Computed values

## barium aluminum silicide (Ba2AlSi) in Amm2, #38
DFT (r2SCAN) results
Al–Si nearest-neighbor distance: 2.59 angstrom
Ba–Si nearest-neighbor distance: 3.49 angstrom
Ba–Al nearest-neighbor distance: 3.52 angstrom

## rubidium potassium phosphide (RbKP3) in Fmmm, #69
r2SCAN+rVV10 results
nearest-neighbour P–P distance: 2.15 angstrom
K–P nearest-neighbor distance: 3.33 angstrom
Rb–P nearest-neighbor distance: 3.53 angstrom

## MgZnTe2 in Pna21
r2SCAN+rVV10 results
Zn–Te nearest-neighbor distance: 2.64 angstrom
Mg–Te nearest-neighbor distance: 2.78 angstrom

## intermetallic VNiRhPd in I-4m2, #119
DFT (r2SCAN) results
Ni–Pd nearest-neighbor distance: 2.57 angstrom
V–Rh nearest-neighbor distance: 2.57 angstrom

## Ag2InSbS4 in Pmn2_1, #31
r2SCAN+rVV10 results
In–S nearest-neighbor distance: 2.44 angstrom
Sb–S nearest-neighbor distance: 2.49 angstrom
Ag–S nearest-neighbor distance: 2.55 angstrom

## Ba6AsTe2I3 in C2/m
r2SCAN+rVV10 results
Ba–As nearest-neighbor distance: 3.23 angstrom
Ba–Te nearest-neighbor distance: 3.42 angstrom
Ba–I nearest-neighbor distance: 3.54 angstrom

## C11H6Li2N6O in Ima2, #46
r2SCAN+rVV10 results
C–H nearest-neighbor distance: 1.09 angstrom
C–N nearest-neighbor distance: 1.16 angstrom
C–O nearest-neighbor distance: 1.23 angstrom
nearest-neighbour C–C distance: 1.39 angstrom
Li–N nearest-neighbor distance: 1.97 angstrom

## tantalum nickel germanide (Ta2NiGe) in P2_1/m, #11
DFT (r2SCAN) results
Ni–Ge nearest-neighbor distance: 2.32 angstrom
Ta–Ni nearest-neighbor distance: 2.57 angstrom

## Heusler Ni2MnSn in Fm-3m
DFT (r2SCAN) results
Ni–Mn nearest-neighbor distance: 2.61 angstrom
Ni–Sn nearest-neighbor distance: 2.61 angstrom

## cesium copper zirconium fluoride (Cs2Cu3ZrF12) in R-3m, #166
DFT (r2SCAN) results
Cu–F nearest-neighbor distance: 1.89 angstrom
Zr–F nearest-neighbor distance: 2.02 angstrom
Cs–F nearest-neighbor distance: 3.13 angstrom

## lanthanum iron phosphide (LaFe2P2) in I4/mmm, #139
DFT (r2SCAN) results
Fe–P nearest-neighbor distance: 2.28 angstrom
La–P nearest-neighbor distance: 3.16 angstrom

## strontium aluminum niobate (Sr2AlNbO6) in Fm-3m, #225
DFT (r2SCAN) results
Al–O nearest-neighbor distance: 1.91 angstrom
Nb–O nearest-neighbor distance: 1.98 angstrom
Sr–O nearest-neighbor distance: 2.75 angstrom